{"formula": "Ca₄Au₂AsP", "sg": "P2/m, monoclinic", "xc": "hybrid DFT (HSE06)", "mean distance from the Ca site to its 6 nearest neighbours [Å]": 3.039}